Simulation summary

Calculations on tetragonal Ru2PaGd (P4/mmm, tetragonal) with r2SCAN yield an energy above the convex hull of 39 meV/atom, an energy of cohesion of 6.19 eV/atom, a DOS at the Fermi level of 0.73 per eV per atom, a γ_bare of 6.92 mJ/(mol K²), a crystallographic density Dx of 12.03 g/cm³ and a SOC-corrected formation energy of -0.476 eV/atom.

Calculations on tetragonal Pd5MgSrP2 (P4/mmm, tetragonal) with r2SCAN yield an energy above the convex hull of 0.0 meV/atom, an energy of cohesion of 4.23 eV/atom, a DOS at the Fermi level of 0.26 per eV per atom, a γ_bare of 5.58 mJ/(mol K²) and a crystallographic density Dx of 7.98 g/cm³.

Calculations on orthorhombic Zn5TaZr6 (Immm, orthorhombic) with r2SCAN yield an energy above the convex hull of 48 meV/atom, an energy of cohesion of 4.34 eV/atom, a DOS at the Fermi level of 0.96 per eV per atom, a γ_bare of 27.1 mJ/(mol K²), a crystallographic density Dx of 7.77 g/cm³ and a SOC-corrected formation energy of -0.221 eV/atom.

Calculations on tetragonal Sn3InPt12 (P4/mmm, tetragonal) with r2SCAN yield an energy above the convex hull of 0.0 meV/atom, an energy of cohesion of 5.43 eV/atom, a DOS at the Fermi level of 0.39 per eV per atom, a γ_bare of 14.6 mJ/(mol K²), a crystallographic density Dx of 17.94 g/cm³ and a SOC-corrected formation energy of -0.375 eV/atom.

Calculations on monoclinic Al2Mo3Si4 (C2, monoclinic) with r2SCAN yield an energy above the convex hull of 2 meV/atom, an energy of cohesion of 5.19 eV/atom, a DOS at the Fermi level of 0.49 per eV per atom, a γ_bare of 10.44 mJ/(mol K²) and a crystallographic density Dx of 6.04 g/cm³.

With r2SCAN, we obtain for Nb2MnFe3 (R-3m) an energy above the convex hull of 44 meV/atom, an energy of cohesion of 5.04 eV/atom, a DOS at the Fermi level of 0.78 per eV per atom, a γ_bare of 11.04 mJ/(mol K²) and a crystallographic density Dx of 8.23 g/cm³.

Calculations on orthorhombic AlTm2Si2 (Immm, orthorhombic) with r2SCAN yield an energy above the convex hull of 0.0 meV/atom, a DOS at the Fermi level of 0.46 per eV per atom, a γ_bare of 5.40 mJ/(mol K²) and a crystallographic density Dx of 7.20 g/cm³.

Calculations on hexagonal Sn6Ti6Hf (P6/mmm, hexagonal) with r2SCAN yield an energy above the convex hull of 6 meV/atom, an energy of cohesion of 4.55 eV/atom, a DOS at the Fermi level of 0.48 per eV per atom, a γ_bare of 14.6 mJ/(mol K²), a crystallographic density Dx of 7.40 g/cm³ and a SOC-corrected formation energy of -0.392 eV/atom.

With r2SCAN, we obtain for orthorhombic BiZn2Sr6 (Immm, orthorhombic) an energy above the convex hull of 56 meV/atom, an energy of cohesion of 2.13 eV/atom, a DOS at the Fermi level of 0.58 per eV per atom, a γ_bare of 12.24 mJ/(mol K²), a crystallographic density Dx of 4.13 g/cm³ and a SOC-corrected formation energy of -0.348 eV/atom.

With r2SCAN, we obtain for Mg2PdZn (Cmcm) an energy above the convex hull of 0.0 meV/atom, an energy of cohesion of 2.72 eV/atom, a DOS at the Fermi level of 0.34 per eV per atom, a γ_bare of 3.20 mJ/(mol K²) and a crystallographic density Dx of 5.37 g/cm³.

Calculations on orthorhombic Bi3InBa3 (Pnma, orthorhombic) with r²SCAN+rVV10 yield an energy above the convex hull of 0.0 meV/atom, an energy of cohesion of 3.42 eV/atom, a DOS at the Fermi level of 0.01 per eV per atom, a γ_bare of 0.14 mJ/(mol K²), a crystallographic density Dx of 6.72 g/cm³ and a SOC-corrected formation energy of -0.994 eV/atom.

With r2SCAN, we obtain for tetragonal SnRh2LaP (P4/nmm, tetragonal) an energy above the convex hull of 21 meV/atom, an energy of cohesion of 5.32 eV/atom, a DOS at the Fermi level of 0.38 per eV per atom, a γ_bare of 4.45 mJ/(mol K²), a crystallographic density Dx of 8.36 g/cm³ and a SOC-corrected formation energy of -1.030 eV/atom.

With r2SCAN, we obtain for monoclinic GaNi (C2/m, monoclinic) an energy above the convex hull of 10 meV/atom, an energy of cohesion of 4.14 eV/atom, a DOS at the Fermi level of 0.42 per eV per atom, a γ_bare of 1.98 mJ/(mol K²) and a crystallographic density Dx of 8.35 g/cm³.

With r2SCAN, we obtain for Sr2PdGa3Sn4 (P-4m2) an energy above the convex hull of 104 meV/atom, an energy of cohesion of 3.35 eV/atom, a DOS at the Fermi level of 0.40 per eV per atom, a γ_bare of 9.4 mJ/(mol K²), a crystallographic density Dx of 6.32 g/cm³ and a SOC-corrected formation energy of -0.419 eV/atom.

Calculations on orthorhombic IrSc2Si (Amm2, orthorhombic) with r2SCAN yield an energy above the convex hull of 109 meV/atom, an energy of cohesion of 5.88 eV/atom, a DOS at the Fermi level of 0.60 per eV per atom, a γ_bare of 5.64 mJ/(mol K²), a crystallographic density Dx of 6.95 g/cm³ and a SOC-corrected formation energy of -0.916 eV/atom.

Calculations on NiPt6Sb (Fmmm) with r2SCAN yield an energy above the convex hull of 81 meV/atom, an energy of cohesion of 5.26 eV/atom, a DOS at the Fermi level of 0.87 per eV per atom, a γ_bare of 16.40 mJ/(mol K²), a crystallographic density Dx of 18.22 g/cm³ and a SOC-corrected formation energy of -0.081 eV/atom.

With r2SCAN, we obtain for Ca2Pd2Si (Fdd2) an energy above the convex hull of 0.0 meV/atom, an energy of cohesion of 4.24 eV/atom, a DOS at the Fermi level of 0.25 per eV per atom, a γ_bare of 3.00 mJ/(mol K²) and a crystallographic density Dx of 5.08 g/cm³.

Calculations on Rh2ZnB2 (I4/mmm) with r2SCAN yield an energy above the convex hull of 36 meV/atom, an energy of cohesion of 5.31 eV/atom, a DOS at the Fermi level of 0.23 per eV per atom, a γ_bare of 2.75 mJ/(mol K²) and a crystallographic density Dx of 8.95 g/cm³.

With r2SCAN, we obtain for tetragonal AlRuSc2 (P4/mmm, tetragonal) an energy above the convex hull of 0.0 meV/atom, an energy of cohesion of 5.11 eV/atom, a DOS at the Fermi level of 0.38 per eV per atom, a γ_bare of 3.56 mJ/(mol K²) and a crystallographic density Dx of 5.06 g/cm³.

Calculations on monoclinic RhNb2Te6 (C2/m, monoclinic) with r²SCAN+rVV10 yield an energy above the convex hull of 66 meV/atom, an energy of cohesion of 4.28 eV/atom, a DOS at the Fermi level of 0.46 per eV per atom, a γ_bare of 9.81 mJ/(mol K²), a crystallographic density Dx of 7.35 g/cm³ and a SOC-corrected formation energy of -0.462 eV/atom.

Calculations on tetragonal GaPdSrGe2 (I-4m2, tetragonal) with r2SCAN yield an energy above the convex hull of 33 meV/atom, an energy of cohesion of 3.87 eV/atom, a DOS at the Fermi level of 0.27 per eV per atom, a γ_bare of 3.15 mJ/(mol K²) and a crystallographic density Dx of 6.74 g/cm³.

With r2SCAN, we obtain for tetragonal Co2CrTi3 (P4/mmm, tetragonal) an energy above the convex hull of 27 meV/atom, an energy of cohesion of 4.74 eV/atom, a DOS at the Fermi level of 0.61 per eV per atom, a γ_bare of 8.58 mJ/(mol K²) and a crystallographic density Dx of 6.36 g/cm³.

Calculations on orthorhombic In4Ni2MgY (Amm2, orthorhombic) with r2SCAN yield an energy above the convex hull of 14 meV/atom, an energy of cohesion of 3.45 eV/atom, a DOS at the Fermi level of 0.41 per eV per atom, a γ_bare of 7.60 mJ/(mol K²) and a crystallographic density Dx of 7.20 g/cm³.

Calculations on monoclinic Rh2Sc3Ge4 (C2/m, monoclinic) with r2SCAN yield an energy above the convex hull of 41 meV/atom, an energy of cohesion of 5.14 eV/atom, a DOS at the Fermi level of 0.56 per eV per atom, a γ_bare of 11.97 mJ/(mol K²) and a crystallographic density Dx of 6.65 g/cm³.

With r2SCAN, we obtain for cubic RhWTaTi (F-43m, cubic) an energy above the convex hull of 72 meV/atom, an energy of cohesion of 6.90 eV/atom, a DOS at the Fermi level of 0.31 per eV per atom, a γ_bare of 2.88 mJ/(mol K²), a crystallographic density Dx of 13.6 g/cm³ and a SOC-corrected formation energy of -0.379 eV/atom.

Calculations on Nb3RhC (Cmcm) with r2SCAN yield an energy above the convex hull of 53 meV/atom, an energy of cohesion of 6.95 eV/atom, a DOS at the Fermi level of 0.74 per eV per atom, a γ_bare of 8.75 mJ/(mol K²) and a crystallographic density Dx of 8.77 g/cm³.

With r2SCAN, we obtain for hexagonal MnTi6P2 (P-62m, hexagonal) an energy above the convex hull of 84 meV/atom, an energy of cohesion of 4.98 eV/atom, a DOS at the Fermi level of 0.58 per eV per atom, a γ_bare of 12.24 mJ/(mol K²) and a crystallographic density Dx of 4.98 g/cm³.

With r2SCAN, we obtain for Tl2RhW3O12 (C2/m) an energy above the convex hull of 70 meV/atom, an energy of cohesion of 5.58 eV/atom, a DOS at the Fermi level of 0.04 per eV per atom, a γ_bare of 1.6 mJ/(mol K²), a crystallographic density Dx of 7.78 g/cm³ and a SOC-corrected formation energy of -1.799 eV/atom.

With r2SCAN, we obtain for tetragonal TaYGe (I4/mmm, tetragonal) an energy above the convex hull of 37 meV/atom, an energy of cohesion of 5.98 eV/atom, a DOS at the Fermi level of 0.54 per eV per atom, a γ_bare of 3.81 mJ/(mol K²), a crystallographic density Dx of 8.98 g/cm³ and a SOC-corrected formation energy of -0.664 eV/atom.

Calculations on SmMo6Se8 (R-3) with r2SCAN yield an energy above the convex hull of 1 meV/atom, a DOS at the Fermi level of 0.53 per eV per atom, a γ_bare of 18.8 mJ/(mol K²) and a crystallographic density Dx of 7.22 g/cm³.

Calculations on YAu8 (I4/mmm) with r2SCAN yield an energy above the convex hull of 62 meV/atom, an energy of cohesion of 3.79 eV/atom, a DOS at the Fermi level of 0.34 per eV per atom, a γ_bare of 7.20 mJ/(mol K²), a crystallographic density Dx of 16.55 g/cm³ and a SOC-corrected formation energy of -0.286 eV/atom.

With r2SCAN, we obtain for monoclinic Ga7Sr (C2/m, monoclinic) an energy above the convex hull of 135 meV/atom, an energy of cohesion of 2.87 eV/atom, a DOS at the Fermi level of 0.22 per eV per atom, a γ_bare of 4.16 mJ/(mol K²) and a crystallographic density Dx of 5.66 g/cm³.